Task: estimate the PBEsol on HSE06 bands result for electrons in monoclinic HfO2 (P21/c).
Answer: m*$_{DOS}$ (all valleys, 300 K) 1.7 mₑ, effective DOS N$_{eff}$ (T = 300 K) 5.4 ×10¹⁹ per cm³, modeled Seebeck coefficient at a carrier concentration of 1 × 10¹⁸ cm⁻³ and 300 K -510 μV/K, modelled peak thermoelectric power factor at 300 K 5.1 μW/(cm K²), high-frequency relative permittivity 4.20 and ε$_{s}$ 18.9